First-principles data

Ba6AlIn3O12 (Amm2) by r²SCAN -> unit cell volume 736.0 Å³, number of atoms in the cell 44, volume per atom 16.73 Å³
EuLaZn3In (P3m1) by HSE03 -> unit cell volume 155.1 Å³, number of atoms in the cell 6
SmKO2 (P63/mmc) by GGA-PBEsol -> unit cell volume 156.7 Å³, number of atoms in the cell 8, volume per atom 19.59 Å³
EuAlH5 (P21) by r²SCAN -> unit cell volume (Z = 2) 138.7 Å³